| Formula | Space group | Theory | Result |
|---|---|---|---|
| Ca1 Li4 Zn1 | P-6m2 | r2SCAN | unit cell volume (6 atoms) 130.6 Å³; volume per atom 21.76 Å³ |
| MnFe2Ge | Fm-3m | PBEsol | unit cell volume (16 atoms) 177.1 Å³ |
| Cu5NbO4 | P1 | r2SCAN | unit cell volume (20 atoms) 255.8 Å³ |
| Cd1 Mg2 S2 Se1 | Imm2 | r2SCAN+D4 | unit cell volume (12 atoms) 292.5 Å³; volume per atom 24.37 Å³ |
| CdZnGa4O8 | C2/m | GFN1-xTB (tight binding) | unit cell volume 321.7 Å³; number of formula units Z 2 |
| InGaBN3 | Cm | MACE-MPA-0 (machine-learned potential) | unit cell volume 253.8 Å³; number of formula units Z 4 |
| Hf1 O6 Pb1 Sn1 Zr1 | F-43m | PBEsol | unit cell volume 559.0 Å³; number of formula units Z 4; volume per atom 13.98 Å³ |
| KBe4AsSe3 | Amm2 | r2SCAN+rVV10 | unit cell volume 384.5 Å³; number of atoms in the cell 18 |